| Formula | Symmetry | Functional | Remark | Result |
|---|---|---|---|---|
| CuTiN₂ | Pnma, no. 62 | r2SCAN meta-GGA | - | unit cell volume (Z = 4) 173.6 Å³; volume per atom 10.85 Å³ |
| TbPdGa | Pnma, no. 62 | r2SCAN meta-GGA | - | volume of the unit cell (Z = 4) 235.1 Å³ |
| In₂Ga₂Te₃S | Cm, no. 8 | PET-OMAD-S (machine-learned potential) | doubtful: the cells may differ in a second way, such as a distortion that only some of them made, so their differences needn't come from the stated change | volume of the unit cell 436.6 Å³; number of formula units Z 2 |
| α-quartz SiO2 | P3221 | DFT-LDA | - | cell volume V 103.3 Å³; number of atoms in the cell 9 |
| Ba₁₀N₅Cl₄F | R3̄m, no. 166 | r²SCAN+rVV10 | - | conventional cell volume (hexagonal axes, 60 atoms) 1576 Å³ |
| GdPd2Si3 | P6/mmm | r2SCAN meta-GGA | - | cell volume 98.28 Å³; number of atoms in the cell 6 |
| Mo2C | P-3m1 | r2SCAN meta-GGA | - | volume of the unit cell (Z = 1) 37.46 Å³; volume per atom 12.49 Å³ |
| Cs₂In₃I₂Br₃ | C2/m, no. 12 | r2SCAN meta-GGA | - | volume of the conventional unit cell 881.6 Å³; number of atoms in the cell 20 |
| Sr10Pd | C2/m | r2SCAN meta-GGA | - | cell volume 1152 Å³; number of atoms in the cell 22; volume per atom 52.35 Å³ |
| AuGe₄ | Ccce, no. 68 | GGA-PBEsol | - | cell volume (Z = 4) 373.3 Å³ |
| AlB₆N₄P₃ | R3m, no. 160 | r2SCAN meta-GGA | - | conventional cell volume (hexagonal axes) 382.1 Å³; number of formula units Z 3; volume per atom 9.099 Å³ |
| MgZn₂Te₃ | Pmn2₁, no. 31 | r2SCAN meta-GGA | - | cell volume 362.9 Å³; number of formula units Z 2 |
| Ba3SrMo4O16 | P1 | PET-OMAD-S (machine-learned potential) | - | conventional cell volume (24 atoms) 382.2 Å³ |
| Ba2H2Te | I4/mmm | r²SCAN+rVV10 | - | volume of the unit cell 264.4 Å³; number of atoms in the cell 10 |
| scandium sesquioxide | C2/m, no. 12 | rigid-ion Morse (force field) | - | unit cell volume (20 atoms) 243.7 Å³ |
| alpha-niobium(IV) oxide | - | PET-MAD-S 1.6 (machine-learned potential) | - | volume of the unit cell (Z = 32) 1125 Å³ |
| Pd₃TlH | Pm3̄m, no. 221 | r2SCAN meta-GGA | - | unit cell volume 68.65 Å³; number of atoms in the cell 5 |
| Ti₄RuRh | P4/mmm, no. 123 | PET-OMat-S (machine-learned potential) | - | unit-cell volume 92.11 Å³; number of atoms in the cell 6 |
| Hf₃Ti₂MoN₆ | P6̄2m, no. 189 | PET-MAD-S 1.6 (machine-learned potential) | - | cell volume (12 atoms) 125.9 Å³ |
| VCu₂Zn | Imm2, no. 44 | r2SCAN meta-GGA | - | unit cell volume (32 atoms) 396.2 Å³ |
| YVN₂ | P6₃/mmc, no. 194 | GGA-PBEsol | - | unit cell volume 86.81 Å³; number of formula units Z 2 |
| V₂MoO₈ | Cm, no. 8 | r²SCAN+rVV10 | - | unit cell volume 284.4 Å³; number of formula units Z 2 |
| Mo₂Ru₅Co | Amm2, no. 38 | LAK | - | volume of the conventional unit cell (16 atoms) 226.0 Å³; volume per atom 14.12 Å³ |
| BaSrTi2O6 | P4/mmm | SevenNet-0 (machine-learned potential) | - | volume of the conventional unit cell 127.0 Å³; number of atoms in the cell 10 |
| InAu₂Al₂P₅ | C222₁, no. 20 | SevenNet-0 (machine-learned potential) | - | cell volume 888.9 Å³; number of formula units Z 4 |
| MoRu₂Al | Fm3̄m, no. 225 | r2SCAN meta-GGA | - | cell volume 225.2 Å³; number of atoms in the cell 16 |
| Eu₂Pd₃AuGa₄ | P4mm, no. 99 | r2SCAN meta-GGA | - | cell volume V 197.1 Å³; number of atoms in the cell 10 |
| Al4N2PAs | Pmm2 | PET-MAD-S 1.6 (machine-learned potential) | - | cell volume V (Z = 1) 121.7 Å³ |
| InGa₄As₂P₃ | R3m, no. 160 | DFT-LDA | - | volume of the conventional unit cell (hexagonal axes) 651.7 Å³; number of formula units Z 3 |
| TiSb₂Rh₉ | P3̄m1, no. 164 | PET-OMAD-S (machine-learned potential) | - | conventional cell volume (Z = 1) 174.2 Å³ |
| LaAlP₂O₆ | R3̄m, no. 166 | GGA-PBEsol | - | cell volume (hexagonal axes) 342.7 Å³; number of formula units Z 3 |
| InGaSeTe | P-3m1 | PBE+D3(BJ) | - | volume of the unit cell 235.2 Å³; number of formula units Z 2; volume per atom 29.40 Å³ |